Calculated properties

wurtzite ZnSe
functional: DFT-LDA
total energy per atom referenced to the zinc-blende (B3) structure: 4.71 meV/atom

triclinic Sc$_{2}$ZrO$_{5}$ in #2
functional: DFT-LDA
computed VBM–CBM gap: 3.8 eV